Calculations on TiPtSi [#216] with CHGNet 0.3.0 (machine-learned potential) yield a conventional cell volume (12 atoms) of 204.4 Å³.
With MS2, we obtain for BIBO (BiB₃O₆) a conventional cell volume (20 atoms) of 229.8 Å³.
With DFT (r2SCAN), we obtain for GdIr [#63] a conventional cell volume (8 atoms) of 175.2 Å³.
With DFT-PBEsol, we obtain for Sc₄Ru₂PdGa [#166] a conventional cell volume (hexagonal axes, Z = 3) of 401.3 Å³.
With MACE-MPA-0 (machine-learned potential), we obtain for Ag₃PO₃ [#161] a conventional cell volume (hexagonal axes, Z = 6) of 589.7 Å³.
Calculations on Ag₅BiSeS₃ [#4] with r2SCAN+rVV10 yield a conventional cell volume of 413.4 Å³ and a number of atoms in the cell of 20.
With BEEF-vdW, we obtain for Al₂B₂P₃As [#156] a conventional cell volume of 133.7 Å³, a number of atoms in the cell of 8 and a volume per atom of 16.71 Å³.
With DFT-PBE, we obtain for AlB2-type ZrB₂ [#191] a conventional cell volume (Z = 1) of 30.82 Å³ and a volume per atom of 10.27 Å³.
Calculations on TiMoSi2 [Pmm2] with PET-OMat-S (machine-learned potential) yield a conventional cell volume (4 atoms) of 58.46 Å³ and a volume per atom of 14.61 Å³.
Calculations on CaB₆ [#221] with DFT-PBEsol yield a conventional cell volume (Z = 1) of 70.37 Å³.
With r2SCAN+rVV10, we obtain for 1T-HfTe₂ a conventional cell volume (Z = 1) of 92.58 Å³.
Calculations on TiCr3N2 [Imm2] with AM05 yield a conventional cell volume (12 atoms) of 116.7 Å³.